DFT results

crystal, space group, system, method, remark, result
Sr2MgHfS5, Cmc21, -, r2SCAN, -, electron Fröhlich coupling constant 2.56; stabilisation energy of the electron polaron 82 meV; polaron-renormalized electron effective mass 1.2 m_e; valence-band Fröhlich constant 2.83; hole polaron binding energy 91 meV; polaron mass for holes 1.7 m_e
Zn2GeS4, I-42m, -, r2SCAN shifted to the HSE06 gap, -, long-wavelength limit of the optical refractive index n_∞ 2.33; ε_∞ 5.42; real part of the complex refractive index at 589 nm 2.43; double refraction at long wavelengths 0.017; birefringence Δn at 589 nm 0.013; V_d 18
Au2GaBi2, C2/m, -, r2SCAN, -, Bi 6s orbital occupancy per atom 1.9; barycentre of the filled part of the Bi 6s band referenced to the Fermi energy -10.92 eV; Bi 6p orbital occupancy per atom 3.1; barycentre of the filled part of the Bi 6p band referenced to the Fermi energy -3.05 eV
Ir6Al2B, Fm-3m, -, r2SCAN, -, D(E_F) 0.45 per eV per atom
Sc6AsN2S3, C2/m, -, r2SCAN, -, NN Sc–N separation 2.24 Å; NN Sc–S separation 2.51 Å; NN Sc–As separation 2.58 Å
zircon-type yttrium chromate(V), -, -, LDA, -, heat of formation -2.9 eV per atom
C24H20BNa (NaBPh4), I-42m, -, r2SCAN+rVV10 shifted to the HSE06 gap, -, "direct absorption onset at α = 1 μm⁻¹ 4.85 eV; theoretical absorption onset relative to the band gap 0.14 eV; direct absorption onset at α = 10 μm⁻¹ 4.90 eV; optical absorption coefficient for vertical transitions at a wavelength of 589 nm 0.00 per μm; ideal solar cell efficiency η (thickness L = 0.5 μm, direct absorption) 0.0 %"
Co3Ni, Pm-3m, at 1.5 GPa, PBEsol, -, softest optical mode frequency at q = 0 (negative if unstable) 186.4 cm-1
La3AgSiS7, P63, point defect La(Ag), r2SCAN with HSE06 band edges, further charges may be stable, number of unpaired electrons in the +2 charge state 0.00; number of unpaired electrons in the +1 charge state 1
MnPt3Al, C2/c, -, r2SCAN, -, "plasma frequency 3.92 eV; v_F,rms 5.16 ×10⁵ m/s; ρ_0 × λ 17.3 ×10⁻¹⁶ Ω m²; lowest plasma frequency ω_p 3.56 eV; highest plasma frequency ω_p in any direction 4.35 eV; product of resistivity and electron mean free path along the most favourable axis 14.1 ×10⁻¹⁶ Ω m²"
AgCuPO4, P21/c, -, r2SCAN, -, "RMS atomic displacement (P, a axis, 298 K) 0.082 Å; b-axis RMS displacement of P at 298 K 0.070 Å; r.m.s. amplitude of thermal vibration of P along the c-axis at T = 298 K 0.080 Å; RMS atomic displacement (O, a axis, 298 K) 0.110 Å; b-axis RMS displacement of O at 298 K 0.102 Å; r.m.s. amplitude of thermal vibration of O along the c-axis at T = 298 K 0.104 Å"
Sr2YbReO6, Fm-3m, -, r2SCAN, -, ratio of absorption cross-section to particle volume for a small sphere suspended in water at wavelengths of 400 to 700 nm 4.2 μm²/μm³; ratio of absorption cross-section to particle volume for a small sphere suspended in water at wavelengths of 700 to 1350 nm 13 μm²/μm³
C2H8Co3O10S2, P21/c, -, r2SCAN+rVV10, -, formation energy relative to the convex hull 152 meV per atom; energy of cohesion 4.34 eV per atom; D_calc 3.14 g/cm^3
Cs2AsF5, I4mm, "(100) surface plane, 9.9 Å film", PBEsol, -, γ_surf 0.2 J/m^2
Sn5Te6, R-3m, -, r2SCAN, -, superconducting gap Δ 0.10 meV; London penetration depth λ_L 96 nm; coherence length 600 nm; renormalized Sommerfeld coefficient γ_0(1 + λ_ep) 15 mJ/(K² mol of formula units); electronic density of states N(E_F) for both spin directions 0.39 per eV per atom; plasma energy ħω_p 2.5 eV
Pd2Cu2Zn3, C2/m, -, r2SCAN, -, 46 component of the elastic stiffness tensor in Voigt notation 14.1 GPa
La2P4O13 (lanthanum tetraphosphate), C2/c, -, r2SCAN, -, formation energy relative to the convex hull 10 meV per atom; energy of cohesion 5.97 eV per atom; D_calc 3.67 g/cm^3
KBS2O8, P4/ncc, at 600 K, r2SCAN, -, "median phonon group velocity (heat-carrying modes, κ_max direction) 2.7 km s⁻¹; median τ of heat-carrying phonons along the κ_max direction 1.1 ps"
SrZrSe3 (strontium zirconium selenide), Pnma, -, HSE06+D3, -, magnetization M 0.0 μB/atom
Hg4Te2SeS, I-42m, -, HSE06 + SOC, -, intrinsic Seebeck coefficient along the a axis at 300 K -77 μV K⁻¹; intrinsic Seebeck coefficient along the a axis at 600 K -64 μV K⁻¹; intrinsic Seebeck coefficient along the a axis at 900 K -53 μV K⁻¹; intrinsic c-axis thermopower at 300 K 27 μV K⁻¹; intrinsic c-axis thermopower at 600 K -32 μV K⁻¹; intrinsic c-axis thermopower at 900 K -48 μV K⁻¹
Ni2GaSe3, Cc, -, r2SCAN, -, Ni 3d orbital occupancy per atom 8.7; barycentre of the filled part of the Ni 3d band referenced to the Fermi energy -2.27 eV; Ga 4s orbital occupancy per atom 1.1; barycentre of the filled part of the Ga 4s band referenced to the Fermi energy -7.95 eV; Ga 4p orbital occupancy per atom 1.7; Se 4p orbital occupancy per atom 4.6
Ga2Te3 (gallium(III) telluride), I41md, -, HSE06 + SOC, -, thermoelectric power of the undoped crystal at 900 K -83 μV K⁻¹
NiAu2F8, P21/c, -, r2SCAN+U, -, magnetization M 0.0 μB/atom
δ1-lithium zinc phosphate, -, "(010) surface plane, O termination above LiZnPO2, from the bulk band edges", r2SCAN, -, conduction band minimum below the vacuum level 2.9 eV